Computed values

Q: What does r2SCAN+rVV10 give for LaAtBr (space group Cmcm)?
A: The centre of gravity of the occupied Br 4p states with respect to the Fermi energy is -5.16 eV.

Q: What does r2SCAN meta-GGA give for Y2SiAs (space group Cmcm)?
A: The centre of gravity of the occupied As 4p states with respect to the Fermi energy is -2.72 eV.

Task: estimate the r2SCAN+rVV10 result for Y₈P₃Te₄S (space group R3̄m).
Answer: centre of gravity of the occupied Te 5p states with respect to the Fermi energy -3.95 eV, number of electrons in occupied 3p states per S atom 4.7 and centre of gravity of the occupied S 3p states with respect to the Fermi energy -5.35 eV

Task: estimate the r2SCAN+rVV10 result for KTh2Se6 (space group Immm).
Answer: centre of gravity of the occupied Se 4p states with respect to the Fermi energy -2.77 eV